{"formula": "Ba2Pt6BP", "sg": "R-3m", "xc": "r2SCAN", "resistivity times mean free path along worst axis [×10⁻¹⁶ Ω m²]": 78.3}
{"formula": "YPdZn", "sg": "Cmcm", "xc": "r2SCAN", "states at the Fermi level [per eV per atom]": 0.50}
{"formula": "BiSc₄Te₃", "sg": "I4/mmm, no. 139", "xc": "r2SCAN+rVV10", "interband ε2 (3 eV)": 8.5, "interband ε2 (5 eV)": 8.5}
{"formula": "FeCo₈Ir₃B₄", "sg": "Pm, no. 6", "xc": "derived from the RPA on the volume (on r2SCAN's orbitals)", "density by the RPA [g/cm³]": 11.61}
{"formula": "Sc₅Ga₂Al₁₃", "sg": "P4/m, no. 83", "xc": "r2SCAN", "bulk modulus [GPa]": 94}
{"formula": "Sr2AgAuO4", "sg": "C2/m", "case": "+0.5% biaxial strain in the (100) plane", "xc": "r2SCAN", "energy relative to the unstrained cell [meV/atom]": 0.315, "mean in-plane stress, positive in tension [GPa]": 0.656}
{"formula": "Sc₆AgAl₅", "sg": "Cmmm, no. 65", "xc": "r2SCAN", "volume [Å³/atom]": 19.5}
{"formula": "Cs₂Al₂Sb₂O₇", "sg": "P-3m1, no. 164", "xc": "r2SCAN", "energy above hull [meV/atom]": 0.0, "cohesive energy [eV/atom]": 4.90, "density [g/cm³]": 4.41, "formation energy with spin-orbit coupling [eV/atom]": -2.320}
{"formula": "Sr₂CuNi₃Sb₄", "sg": "C222, no. 21", "case": "point defect Pt(Ni) (5-fold site), substituted fraction x = 1/9", "xc": "HISS", "density of states within about 0.4 eV of the Fermi level [states/eV per atom]": 0.350}
{"formula": "Ni₄Pd₂O₉", "sg": "P-3c1, no. 165", "xc": "r2SCAN+U", "resistivity times mean free path along worst axis [×10⁻¹⁶ Ω m²]": 71.9, "spin polarisation of current [%]": 100}
{"formula": "Ra(PF₆)₂", "sg": "P1, no. 1", "xc": "r2SCAN + spin-orbit coupling", "valence spin splitting [meV]": 1, "conduction spin splitting [meV]": 0.00}
{"formula": "Zr₃Co₂IrGa₃", "sg": "P-62m, no. 189", "xc": "r2SCAN", "resistivity times mean free path along worst axis [×10⁻¹⁶ Ω m²]": 26.1}
{"formula": "tetragonal MnFeAs", "xc": "r2SCAN", "highest phonon frequency [cm-1]": 284, "mean phonon frequency [cm-1]": 173, "Debye temperature of the mean phonon frequency [K]": 333, "widest phonon gap [cm-1]": 0, "zero point energy [meV/atom]": 32.2, "isochoric specific heat at 298 K [J/(g K)]": 0.378}
{"formula": "SrGe2I6", "sg": "C2/m", "xc": "rVV10", "lowest optical phonon at the zone centre (negative if imaginary) [cm⁻¹]": 24.70}
{"formula": "Mn₂Pd₄SiGe", "sg": "C2/m, no. 12", "case": "(2+2) SL", "xc": "PBEsol", "volume [Å³/atom]": 14.5}
{"formula": "γ-CuBr (100)", "sg": "F-43m, no. 216", "xc": "r2SCAN+rVV10", "surface energy [J/m2]": 0.24}